Simulation summary

formula & symmetry & functional & atomic volume [Å³/atom] \\
\hline
Hg2 Se1 Te3 Zn2 & P$\bar{4}$m2, No. 115 & PBEsol & 30 \\